With r²SCAN, we obtain for a Cu₄YSi₂(111) slab (space group P4₂/mnm, no. 136) a γ_surf of 1.55 J m-2.

With r²SCAN, we obtain for a ZnMo₂Ti₆(001) slab (space group C2/m, no. 12) (terminated by half a layer of Zn, with Ti beneath) a γ_surf of 1.86 J m-2.

Calculations on the (001) surface of B2SO6 (space group C2/m) with r²SCAN+rVV10 yield a γ_surf of 0.14 J m-2.

Calculations on a rhombohedral antimony triiodide(101̄1) slab (I-terminated, with I and Sb beneath) with r²SCAN+rVV10 yield a γ_surf of 0.21 J m-2.

Calculations on an Y₂Cu₂GeSn(112̄0) slab (space group P3m1, no. 156) (4.4 Å thin film) with MACE-MPA-0 (machine-learned potential) yield a γ_surf of 1.16 J m-2.

Calculations on the (010) surface of Cu3SbS4 (space group Pmn21) (ending in CuSbS over S) with r²SCAN yield a γ_surf of 0.30 J m-2.

With r²SCAN, we obtain for a Ba₈Sr₇TcO₃₂(1̄11) slab (space group P1, no. 1) a γ_surf of 0.43 J m-2.

With r²SCAN, we obtain for a GaInCu₂Se₄(001) slab (space group I4̄2m, no. 121) (terminated by half a layer of Cu, with 2 Se beneath) a γ_surf of 0.31 J m-2.

With GGA-PBEsol, we obtain for a Ru₇B₃(101̄1) slab (space group P6₃mc, no. 186) a γ_surf of 3.11 J m-2.

With r²SCAN, we obtain for the (001) surface of InGeO3 (space group C2/m) a γ_surf of 1.38 J m-2.

Calculations on a SnHgBa(112̄4) slab (space group P6₃/mmc, no. 194) (SnHgBa-terminated, with SnHgBa beneath) with r²SCAN yield a γ_surf of 0.60 J m-2.

With r²SCAN, we obtain for the (221) surface of SmCo2RuB2 (space group Cmmm) a γ_surf of 2.18 J m-2.

With r²SCAN+rVV10, we obtain for a GaCdSbTe(100) slab (space group Pca2₁, no. 29) a γ_surf of 0.45 J m-2.

With r²SCAN, we obtain for an Al₂BeCo₃(101) slab (space group P4/mmm, no. 123) (spin polarization neglected) a γ_surf of 2.99 J m-2.

Calculations on a Cu₂Ca₃O₅(001) slab (space group Immm, no. 71) (O-terminated, with Ca beneath) with r²SCAN yield a γ_surf of 0.91 J m-2.

Calculations on a BiAg₃Cl₇(201) slab (space group Cm, no. 8) with r²SCAN+rVV10 (remark: may be polar) yield a γ_surf of 0.20 J m-2.